DFT results

| Compound | Symmetry | System | Method | Remark | Result |
|---|---|---|---|---|---|
| calcium titanium oxide (CaTiO3) | Imma, orthorhombic | valence-band holes | r2SCAN with spin–orbit coupling | - | Seebeck coefficient (1e+18 cm⁻³ doping, 900 K) 819 μV K⁻¹; Seebeck coefficient (1e+19 cm⁻³ doping, 900 K) 621 μV K⁻¹; Seebeck coefficient (1e+20 cm⁻³ doping, 900 K) 424 μV K⁻¹; Seebeck coefficient (1e+21 cm⁻³ doping, 900 K) 238 μV K⁻¹ |
| Ca2Si5N8 | Cc, monoclinic | valence-band holes | HSE06 with spin–orbit coupling | - | Seebeck coefficient (1e+18 cm⁻³ doping, 900 K) 777 μV K⁻¹; Seebeck coefficient (1e+19 cm⁻³ doping, 900 K) 579 μV K⁻¹; Seebeck coefficient (1e+20 cm⁻³ doping, 900 K) 380 μV K⁻¹; Seebeck coefficient (1e+21 cm⁻³ doping, 900 K) 181 μV K⁻¹ |
| Cd2OS | Cm, monoclinic | valence-band holes | HSE06 with spin–orbit coupling | - | Seebeck coefficient (1e+18 cm⁻³ doping, 900 K) 705 μV K⁻¹; Seebeck coefficient (1e+19 cm⁻³ doping, 900 K) 518 μV K⁻¹; Seebeck coefficient (1e+20 cm⁻³ doping, 900 K) 320 μV K⁻¹; Seebeck coefficient (1e+21 cm⁻³ doping, 900 K) 126 μV K⁻¹ |
| potassium lead bromide (KPb2Br5) | I4/mcm, tetragonal | valence-band holes | HSE06 with spin–orbit coupling | - | Seebeck coefficient (1e+18 cm⁻³ doping, 900 K) 788 μV K⁻¹; Seebeck coefficient (1e+19 cm⁻³ doping, 900 K) 590 μV K⁻¹; Seebeck coefficient (1e+20 cm⁻³ doping, 900 K) 391 μV K⁻¹; Seebeck coefficient (1e+21 cm⁻³ doping, 900 K) 189 μV K⁻¹ |
| strontium calcium fluoride (SrCaF4) | R-3m, rhombohedral | conduction electrons | HSE06 with spin–orbit coupling | - | Seebeck coefficient (1e+18 cm⁻³ doping, 900 K) -555 μV K⁻¹; Seebeck coefficient (1e+19 cm⁻³ doping, 900 K) -358 μV K⁻¹; Seebeck coefficient (1e+20 cm⁻³ doping, 900 K) -173 μV K⁻¹ |
| tungsten nickel phosphide (WNiP2) | P63/mmc, hexagonal | conduction electrons | r2SCAN with spin–orbit coupling | The undoped crystal's own electrons and holes change the coefficient by 10 μV/K or more up to 10²¹ per cm³ at 300 K, up to 10²¹ at 600 K and up to 10²¹ at 900 K, and the second set's often at heavier doping and lower temperature too. Those values hang on the overlap, and on giving electrons and holes the same relaxation time. r2SCAN can close a real gap. HSE06 gives these bands no gap | Seebeck coefficient (1e+19 cm⁻³ doping, 900 K) -8 μV K⁻¹; Seebeck coefficient (1e+20 cm⁻³ doping, 900 K) -8 μV K⁻¹; Seebeck coefficient (1e+21 cm⁻³ doping, 900 K) -11 μV K⁻¹ |
| CsTaB2O6 | Pmn21, orthorhombic | valence-band holes | HSE06 with spin–orbit coupling | - | Seebeck coefficient (1e+18 cm⁻³ doping, 900 K) 819 μV K⁻¹; Seebeck coefficient (1e+19 cm⁻³ doping, 900 K) 620 μV K⁻¹; Seebeck coefficient (1e+20 cm⁻³ doping, 900 K) 422 μV K⁻¹; Seebeck coefficient (1e+21 cm⁻³ doping, 900 K) 222 μV K⁻¹ |
| lutetium bismuth oxide (LuBiO4) | P21/c, monoclinic | conduction electrons | HSE06 with spin–orbit coupling | - | Seebeck coefficient (1e+18 cm⁻³ doping, 900 K) -520 μV K⁻¹; Seebeck coefficient (1e+19 cm⁻³ doping, 900 K) -324 μV K⁻¹; Seebeck coefficient (1e+20 cm⁻³ doping, 900 K) -148 μV K⁻¹ |
| NaBa4B3N6 | Im-3m | holes | r2SCAN with spin–orbit coupling | - | Seebeck coefficient (1e+18 cm⁻³ doping, 900 K) 801 μV K⁻¹; Seebeck coefficient (1e+19 cm⁻³ doping, 900 K) 603 μV K⁻¹; Seebeck coefficient (1e+20 cm⁻³ doping, 900 K) 407 μV K⁻¹; Seebeck coefficient (1e+21 cm⁻³ doping, 900 K) 223 μV K⁻¹ |
| Al2GeS | I-42d, tetragonal | valence-band holes | HSE06 with spin–orbit coupling | - | Seebeck coefficient (1e+18 cm⁻³ doping, 900 K) 810 μV K⁻¹; Seebeck coefficient (1e+19 cm⁻³ doping, 900 K) 612 μV K⁻¹; Seebeck coefficient (1e+20 cm⁻³ doping, 900 K) 415 μV K⁻¹; Seebeck coefficient (1e+21 cm⁻³ doping, 900 K) 226 μV K⁻¹ |
| BiSbTe3 | P21/m | holes | r2SCAN with spin–orbit coupling | The undoped crystal's own electrons and holes change the coefficient by 10 μV/K or more up to 10¹⁸ per cm³ at 300 K, up to 10²⁰ at 600 K and up to 10²⁰ at 900 K, and the second set's often at heavier doping and lower temperature too. Those values, of which some even have their sign reversed, hang on the gap, and on giving electrons and holes the same relaxation time. r2SCAN usually makes a gap too narrow. HSE06 gives these bands a gap of 0.33 eV | Seebeck coefficient (1e+18 cm⁻³ doping, 900 K) -20 μV K⁻¹; Seebeck coefficient (1e+19 cm⁻³ doping, 900 K) -3 μV K⁻¹; Seebeck coefficient (1e+20 cm⁻³ doping, 900 K) 145 μV K⁻¹; Seebeck coefficient (1e+21 cm⁻³ doping, 900 K) 129 μV K⁻¹ |